Simulation summary

With DFT (r2SCAN), we obtain for CuAlF4 (space group #14) a unit-cell volume (Z = 2) of 152.2 Å³.
With OFR2, we obtain for Ni3Sn4 (space group #12) a volume of the conventional unit cell of 244.9 Å³ and a number of atoms in the cell of 14.
With DFT (PBEsol), we obtain for MoNi2Zn (space group #123) a unit cell volume of 48.39 Å³ and a number of atoms in the cell of 4.
Calculations on Ta3AsS3 (space group #176) with DFT (r2SCAN) yield a unit-cell volume of 279.0 Å³, a number of atoms in the cell of 14 and a volume per atom of 19.93 Å³.
With DFT (r2SCAN), we obtain for BaTa3Zn5 (space group Pmma) a unit cell volume (72 atoms) of 1434 Å³.
With DFT (r2SCAN), we obtain for Ti4C3N (space group Pm-3m) a unit cell volume (8 atoms) of 79.57 Å³ and a volume per atom of 9.946 Å³.
Calculations on Cr8Ta (space group #139) with DFT (r2SCAN) yield a cell volume V of 216.3 Å³ and a number of formula units Z of 2.
Calculations on RbO3Cl (space group #160) with PBE+D3 (remark: doubtful: it relaxed to a cell whose proportions differ from the given one's by over 8%) yield a unit cell volume (hexagonal axes) of 264.0 Å³ and a number of atoms in the cell of 15.
With PET-OMat-S (machine-learned potential), we obtain for Si6GeC5 (space group #6) a volume of the conventional unit cell of 149.4 Å³ and a number of formula units Z of 1.
With r2SCAN+rVV10, we obtain for RbIn2AcI6 (space group R3) a unit cell volume (hexagonal axes, Z = 3) of 1469 Å³ and a volume per atom of 48.98 Å³.
Calculations on Cs7Li2Si2O8 (space group #2) with DFT (PBE) yield a conventional cell volume of 668.6 Å³ and a number of formula units Z of 1.
With DFT (r2SCAN), we obtain for ordered MgTe0.75Se0.25 (space group #31) a conventional cell volume of 508.3 Å³, a number of atoms in the cell of 16 and a volume per atom of 31.77 Å³.
With PET-OMAD-S (machine-learned potential), we obtain for TaWS5 (space group #15) a unit cell volume of 591.2 Å³ and a number of atoms in the cell of 28.
With PET-OMAD-S (machine-learned potential), we obtain for ordered W0.5Mo0.5N (space group #44) a unit cell volume of 79.93 Å³ and a number of atoms in the cell of 8.
With DFT (PBEsol), we obtain for KNaTl2Si2 (space group #99) a cell volume of 165.0 Å³, a number of formula units Z of 1 and a volume per atom of 27.49 Å³.
Calculations on Ca2Ge (space group Fm-3m) with DFT (r2SCAN) yield a cell volume of 368.8 Å³ and a number of formula units Z of 4.
Calculations on ZrS (space group #129) with AM05 yield a volume of the unit cell (4 atoms) of 69.03 Å³ and a volume per atom of 17.26 Å³.
With DFT (PBEsol), we obtain for Ba2Mg3Ge (space group #166) a cell volume V (hexagonal axes, Z = 3) of 517.8 Å³ and a volume per atom of 28.77 Å³.
With OFR2, we obtain for Y2TaNbSi2 (space group #115) a conventional cell volume of 122.0 Å³ and a number of formula units Z of 1.
With hybrid DFT (HSE06), we obtain for NiSnO3 (space group #161) (remark: not the ground state) a cell volume (hexagonal axes, Z = 6) of 329.0 Å³ and a volume per atom of 10.97 Å³.
Calculations on CsAg5Te3 (space group #136) with DFT (PBEsol) yield a cell volume V of 942.8 Å³ and a number of formula units Z of 4.
Calculations on NiGeTe (space group #166) with r2SCAN+rVV10 yield a unit cell volume (hexagonal axes) of 342.4 Å³, a number of formula units Z of 6 and a volume per atom of 19.02 Å³.
With revPBE, we obtain for CsRb3Br2I2 (space group #107) a unit cell volume of 747.6 Å³, a number of formula units Z of 2 and a volume per atom of 46.73 Å³.
With DFT (PBE), we obtain for GaAlAsSb (space group #160) a conventional cell volume (hexagonal axes) of 324.5 Å³, a number of formula units Z of 3 and a volume per atom of 27.04 Å³.
Calculations on Ca2PtTe2Cl4 (space group #164) with vdW-DF3-opt2 yield a cell volume of 247.9 Å³, a number of formula units Z of 1 and a volume per atom of 27.54 Å³.
Calculations on NbIrSi2 (space group #26) with DFT (PBEsol) yield a cell volume V (Z = 2) of 114.7 Å³.
With r2SCAN+D3(BJ)-ATM, we obtain for WSiC2 (space group P3m1) a unit cell volume of 91.87 Å³ and a number of atoms in the cell of 8.
With PET-MAD-S 1.6 (machine-learned potential), we obtain for MgZn2SeTe2 (space group #156) a unit cell volume (Z = 1) of 168.3 Å³ and a volume per atom of 28.06 Å³.
Calculations on CaOs2B2 (space group #70) with DFT (r2SCAN) yield a volume of the unit cell (40 atoms) of 588.0 Å³.
Calculations on ZrNbCu (space group #129) with DFT (r2SCAN) yield a unit cell volume (6 atoms) of 105.1 Å³ and a volume per atom of 17.51 Å³.
With MEAM (force field), we obtain for Mg2Y (space group #141) a unit-cell volume of 609.8 Å³, a number of formula units Z of 8 and a volume per atom of 25.41 Å³.
Calculations on LiBe2InTe4 (space group #82) with r2SCAN+rVV10 yield a unit cell volume (Z = 2) of 428.8 Å³.